DFT results

formula; symmetry; functional; result
CuScO2; R-3m; a learned potential, harmonic, on a structure that the potential relaxed and DFT didn't; "MLIP ratio of the top to the bottom of the first phonon gap (1 if gapless) 1; vibrational zero-point energy calculated with a machine learning force field 64.8 meV atom⁻¹; vibrational entropy at 298 K from a machine-learning potential 81.6 J/(mol K)"
CuFeAlO4; P2_1; r2SCAN+U; "heat capacity at 50 K and constant volume 11.2 J/(mol K); heat capacity at 100 K and constant volume 42.0 J/(mol K); heat capacity at 200 K and constant volume 97.3 J/(mol K); heat capacity at 298 K and constant volume 128.1 J/(mol K); heat capacity at 600 K and constant volume 160.3 J/(mol K); heat capacity at 1000 K and constant volume 169.4 J/(mol K)"